Simulation summary

Task: estimate the HSE06 result for WVSiO₅ [C2/c].
Answer: magnetic moment per formula unit 1.00 μB

Q: What does r²SCAN give for Pb₂CaF₆ [P3̄m1]?
A: The magnetic moment per formula unit is 0.00 μB.

Q: What does r2SCAN+U give for Ni₁₁NbO₂₀B₄ [C2/c] (remark: the magnetic order is undecided)?
A: The magnetic moment per formula unit is 1.00 μB.

Q: What does r²SCAN give for Ca2NiO3F [P4/nmm] (remark: another spin order may be lower)?
A: The magnetic moment per formula unit is 1.00 μB.

Task: estimate the r²SCAN result for Lu₂Ca₂LiNaSi₂O₈F₄ [I4₁/acd].
Answer: magnetic moment per formula unit 0.00 μB

Q: What does r²SCAN give for NiSc [Cmcm]?
A: The magnetic moment per formula unit is 0.00 μB.

Q: What does r2SCAN+U give for TiVCl6 [R3]?
A: The magnetic moment per formula unit is 3.00 μB.

Task: estimate the r2SCAN+rVV10 result for Ga₂SbAs [Pna2₁].
Answer: magnetic moment per formula unit 0.00 μB

Task: estimate the r²SCAN result for AlSbO₄ (aluminum antimonate) [Cmmm].
Answer: magnetic moment per formula unit 0.00 μB

Q: What does r²SCAN give for Ru₃Co₄Sc₁₂ [Immm]?
A: The magnetic moment per formula unit is 0.34 μB.

Q: What does r²SCAN give for Al₆Ca₃LiO₁₂ [R3m] (remark: the magnetic order is undecided)?
A: The magnetic moment per formula unit is 1.00 μB.

Task: estimate the r²SCAN result for Li3Y2AgSi4 [P-4m2].
Answer: magnetic moment per formula unit 0.00 μB

Task: estimate the r²SCAN result for Al₅MoB₂C₂ [P3m1].
Answer: magnetic moment per formula unit 0.00 μB

Q: What does GGA-PBE give for Bi₂NiMnO₆ (bismuth nickel manganese oxide) [I4/m]?
A: The magnetic moment per formula unit is 5.0 μB.

Task: estimate the r²SCAN result for Ba2Be4Al2O9 [P3].
Answer: magnetic moment per formula unit 0.00 μB

Q: What does r2SCAN+rVV10 give for RbF·2H₂O [P4mm]?
A: The magnetic moment per formula unit is 0.00 μB.